First-principles data

According to HSE06, triclinic C10H15ClCuN2O2S (space group P-1, triclinic) has a calculated band gap of 3.21 eV.